Calculated properties

PbF3 [I4/mmm]
functional: GGA-PBEsol
conventional cell volume (16 atoms): 358.6 Å³
volume per atom: 22.41 Å³

SmPtGa3 [I-4m2]
functional: SevenNet-l3i5 (machine-learned potential)
remark: not the ground state
conventional cell volume (Z = 2): 190.5 Å³
volume per atom: 19.05 Å³

ordered Hf0.25Ti0.75N [C2/m]
functional: GFN1-xTB (tight binding)
conventional cell volume: 149.6 Å³
number of atoms in the cell: 16

ScCu2Al3 [P6/mmm]
functional: PET-OMat-S (machine-learned potential)
conventional cell volume (6 atoms): 95.60 Å³

C15 YIr2 [Fd-3m]
functional: GGA-PBEsol
conventional cell volume (Z = 8): 420.7 Å³

Ta2CrIr [P4/mmm]
functional: MACE-MPA-0 (machine-learned potential)
conventional cell volume (4 atoms): 61.73 Å³

HfSn3O8 [P2/m]
functional: PET-OMat-S (machine-learned potential)
conventional cell volume: 151.9 Å³
number of atoms in the cell: 12

BaBePH [P3m1]
functional: GGA-PBE
conventional cell volume (Z = 1): 69.32 Å³

C24H40N2O12 [P-1]
functional: r²SCAN+rVV10
conventional cell volume: 645.1 Å³
number of atoms in the cell: 78
volume per atom: 8.270 Å³

MgP4 [P2_1/c]
functional: r²SCANh
conventional cell volume (Z = 2): 196.5 Å³

PdCu4Ag [F-43m]
functional: MACE-MPA-0 (machine-learned potential)
conventional cell volume (24 atoms): 324.8 Å³

Cs2GeH6 [Fm-3m]
functional: r2SCAN meta-GGA
conventional cell volume: 637.4 Å³
number of formula units Z: 4